Q: What does LDA give for Hf₂VS₂Se₄ in Cm, monoclinic (lattice parameters set to Hf₂TaS₂Se₄ values)?
A: The total magnetic moment per atom is 0.12 μB per atom.

Q: What does r2SCAN give for BaCa2Sn in Cmcm (+1.6% biaxial strain in the (001) plane)?
A: The a-axis lattice constant is 5.252 angstrom, the b is 13.80 angstrom, the unit-cell edge length c is 8.920 angstrom, the ρ is 3.454 g/cc, the avg. NN distance rNN is 3.365 angstrom and the shortest Ca–neighbor distance in the first coordination shell is 3.235 angstrom.

Task: estimate the PBEsol result for Pt₂AgAu intermetallic in P2/m, monoclinic.
Answer: lowest Γ-point phonon frequency excluding acoustic modes (imaginary reported as negative) 71.04 cm^-1

Task: estimate the r2SCAN+rVV10 shifted to the HSE06 gap result for C₁₀H₁₃Cl₂N₃O₄ in P1̄, triclinic.
Answer: n (λ = 589 nm, E at 41° to b) 1.57, refractive index for 589 nm light polarised at an angle of 45° to the a-axis 1.85 and refractive index for 589 nm light polarised at an angle of 46° to the a-axis 1.92

Q: What does r2SCAN give for SrCu2O3 in Cmmm?
A: The rms displacement of O along the a axis at 298 K is 0.076 angstrom, the rms vibrational amplitude of O in the b direction at 298 K is 0.071 angstrom and the r.m.s. amplitude of thermal vibration of O along the c-axis at T = 298 K is 0.120 angstrom.

Task: estimate the r2SCAN result for the lithium palladium silicide LiPd₆Si₄ in P6̄m2, hexagonal.
Answer: ε′(633 nm) 0.54 and Im(ε) at 633 nm 15

Q: What does r2SCAN with HSE06's shift give for amorphous Ge29S71 (remark: a learned potential made the glass; this method failed a lab check: Tauc gap, between like materials)?
A: The calculated optical band gap (Tauc) is 2.39 eV.

Q: What does r2SCAN give for SrGeRuO₅ in C2/c, monoclinic?
A: The average electron effective mass is 1.00 m0.

Q: What does r2SCAN+rVV10 give for Fr₃As₂Br₉ in P3̄m1, trigonal?
A: The electric field gradient Vzz at As is -3.17 ×10²¹ V/m², the asymmetry parameter of the electric field gradient at As is 0.00, the As quadrupolar coupling magnitude is 23.8 MHz and the highest As NQR frequency is 11.9 MHz.

Q: What does r2SCAN + SOC give for TaFe₂Ir intermetallic in P4/mmm, tetragonal?
A: The orbital moment per Fe atom (M ∥ c) is 0.050 μB and the iron orbital moment m_orb for S ∥ a is 0.092 μB.

Task: estimate the r2SCAN result for the (101̄4) surface of strontium gallium germanide SrGaGe in P6₃/mmc, hexagonal.
Answer: work function φ 3.44 eV

Task: estimate the r2SCAN+rVV10 result for the rubidium silver thorium telluride Rb₂Ag₂ThTe₄ in C2/m, monoclinic.
Answer: electric field gradient Vzz at Th 11.0 ×10²¹ V/m², asymmetry parameter of the electric field gradient at Th 0.97, Th quadrupolar coupling magnitude 825 MHz and highest Th NQR frequency 219 MHz

Q: What does r2SCAN+rVV10 give for the calcium cadmium selenide Ca₂CdSe₃ in C2/c, monoclinic?
A: The cell volume per atom is 24.8 Å3/atom.

Task: estimate the r2SCAN+rVV10 result for Ga₂O₃ (011̄2) (R3̄c) grown on Ru (101̄1) (P6₃/mmc) (remark: an idealized interface; this method failed its lab check).
Answer: relaxed-ion interfacial 1/C -1.8 m²/F and relaxed-ion equivalent oxide thickness change ΔEOT -0.6 angstrom

Q: What does r2SCAN give for AgAu₅ intermetallic in Cmmm, orthorhombic?
A: The number of electrons in occupied 4d states per Ag atom is 9.9, the barycentre of the filled part of the Ag 4d band referenced to the Fermi energy is -4.58 eV, the number of electrons in occupied 5d states per Au atom is 9.8 and the barycentre of the filled part of the Au 5d band referenced to the Fermi energy is -4.29 eV.

Q: What does PBEsol give for the zirconium nitride Zr₃N in P6₃22, hexagonal (remark: doubtful: the average over energy may be far from the value at the Fermi level itself, and can even change the other way)?
A: The density of states N(E) averaged over approximately EF ± 0.2 eV is 0.696 states/eV per atom.

Q: What does r2SCAN give for hexagonal zinc monoselenide?
A: The Pugh's ductility index (B/G) is 2.20, the longitudinal sound velocity vL is 4.45 km s⁻¹, the shear sound velocity is 2.37 km s⁻¹, the vm is 2.64 km s⁻¹, the θD is 278 K and the κL,min is 0.64 W m-1 K-1.
Measurements on ZnSe (F-43m) find a longitudinal speed of sound of 4.58 km/s and a transverse speed of sound of 2.46 km/s. Measurements on ZnSe (cubic, F-43m) find a Debye temperature of 273 K (300 K).

Task: estimate the r2SCAN result for Ti₂AuSn intermetallic in I4/mmm, tetragonal.
Answer: number of electrons in occupied 5p states per Sn atom 3.2 and barycentre of the filled part of the Sn 5p band referenced to the Fermi energy -3.60 eV

Q: What does PET-OMat-S+D3(BJ) (machine-learned potential) give for a neutral vacant Ga site (Va_Ga) (next to 2 As, 1 P and 1 Sb) in Ga₆PAs₄Sb in Pm, monoclinic (relative to the pure elements, supercell of 24 atoms)?
A: The formation energy is 2.55 eV.

Task: estimate the PET-OMAD-S+D3(BJ) (machine-learned potential) result for a two-dimensional structure of diindium trisulfide (In₂S₃) in Cm, monoclinic (2L).
Answer: cleavage energy Ecl 0.54 J m⁻²

Task: estimate the r2SCAN result for the (10-10) surface of Mn3CrS6 in R-3 (ending in Mn3CrS6 over Mn3CrS6).
Answer: work function φ 5.31 eV

Q: What does r2SCAN with HSE06 band edges give for interstitial H in BaTeO3 in P21/m?
A: The number of unpaired electrons per defect of charge +1 is 0.00, the number of unpaired electrons per defect of charge 0 is 1 and the number of unpaired electrons per defect of charge -1 is 0.00.

Task: estimate the r2SCAN result for delafossite copper(I) gallium oxide.
Answer: ΔEf -1.51 eV atom⁻¹

Q: What does r2SCAN give for K2NiF4-type dibarium stannate (uniaxial strain ε = +2% along [110])?
A: The lowest Γ-point phonon frequency excluding acoustic modes (imaginary reported as negative) is 83.07 cm^-1, the average ε∞ is 3.994 and the direction-averaged n(0) is 1.998.